Computed values

| crystal | space group | method | result |
|---|---|---|---|
| C10H11NO2 | P21 | r²SCAN+rVV10 | Pugh ratio (K/G) 2.08; longitudinal sound velocity 3.97 km s⁻¹; transverse sound velocity 2.15 km s⁻¹; average sound velocity 2.40 km s⁻¹; Debye temperature θD 349 K; minimal lattice thermal conductivity (k_min) 1.1 W m⁻¹ K⁻¹ |
| MoO(P2O7) | C2/m | r²SCAN+rVV10 and r²SCAN | Frohlich constant for electrons 3.21; electron-polaron binding energy Eb 289 meV; hole Fröhlich coupling constant 7.45; average energy of the polar longitudinal-optic modes 87 meV |